Calculations on triclinic Ag2SbTe5 (space group No. 2) with r2SCAN+rVV10 yield a nearest-neighbour bond length d(Ag–Te) of 2.76 angstrom and a nearest-neighbour bond length d(Sb–Te) of 3.02 angstrom.